Calculated properties

Compound & Symmetry & Theory & Cell volume per atom [Å³ per atom] \\
\hline
La5Sn2Sb2 & Cmce & r2SCAN+rVV10 & 33.0 \\